TiNi2Si2 in #139
functional: MACE-MPA-0 (machine-learned potential)
unit cell volume: 131.2 Å³
number of atoms in the cell: 10

cristobalite-like GeSe2 in #122
functional: DFT-PBEsol
cell volume (12 atoms): 321.9 Å³

CuGe2O5 in #10
functional: DFT-r2SCAN
unit cell volume: 772.8 Å³
number of atoms in the cell: 80
volume per atom: 9.660 Å³

Hf2PtCu in #123
functional: DFT-PBE
volume of the unit cell: 71.10 Å³
number of atoms in the cell: 4

Li2NiFe2O5 in #12
functional: r2SCAN+U
cell volume (Z = 4): 364.0 Å³

Li2TiSe3 in C2/m
functional: r2SCAN+rVV10
unit cell volume (Z = 4): 451.4 Å³

MgCdPb2O4 in #25
functional: rev-vdW-DF2
unit cell volume: 140.1 Å³
number of atoms in the cell: 8

ZrNiSi2 in #31
functional: DFT-PBE
cell volume V (8 atoms): 115.9 Å³

Sn5Ge3 in P-43m
functional: GFN1-xTB (tight binding)
cell volume V: 236.8 Å³
number of atoms in the cell: 8

KNaZr2O6 in #8
functional: rev-vdW-DF2
unit-cell volume (20 atoms): 282.0 Å³
volume per atom: 14.10 Å³

RbTlSnS3 in #63
functional: r2SCAN+rVV10
cell volume (Z = 4): 685.7 Å³

Cs4NbPtF12 in #164
functional: SevenNet-l3i5 (machine-learned potential)
unit cell volume: 393.6 Å³
number of formula units Z: 1

TeI4 in P-1
functional: r2SCAN+rVV10
unit-cell volume (Z = 4): 831.0 Å³
volume per atom: 41.55 Å³

La2LuAlO6 in #14
functional: DFT-PBEsol
conventional cell volume (Z = 2): 252.2 Å³

CsRbPtGe in #11
functional: r2SCAN+rVV10
unit cell volume: 293.1 Å³
number of formula units Z: 2

TaWN2 in #44
functional: PET-OMAD-S (machine-learned potential)
cell volume V (Z = 2): 83.04 Å³